Computed values

cubic RbPtCrF6 (F-43m, cubic) by r2SCAN+U fit to orders, mean field => TC^MFA (total-energy mapping) 323 K
tetragonal CrMoO4 (I41md, tetragonal), transition: Curie by r2SCAN+U fit to orders => TC^MFA (total-energy mapping) 301 K, magnon bandwidth from energy mapping 199 meV, magnon stiffness by total-energy mapping analysis 132 meV Å²
monoclinic CsFeO2 (Cc, monoclinic), transition: Curie by r2SCAN+U fit to orders => TC^MFA (total-energy mapping) 1385 K, Curie-Weiss temperature from energy mapping -1449 K, magnon bandwidth from energy mapping 147 meV
rhombohedral LiVCl3 (R3c, rhombohedral), transition: Curie by r2SCAN+U fit to orders, mean field => TC^MFA (total-energy mapping) 24 K
NaLiCr2S4 (Imma), transition: Curie by r2SCAN fit to orders, mean field => TC^MFA (total-energy mapping) 211 K
cubic CrSBr (F-43m, cubic), transition: Curie by r2SCAN+rVV10 fit to orders, mean field => TC^MFA (total-energy mapping) 215 K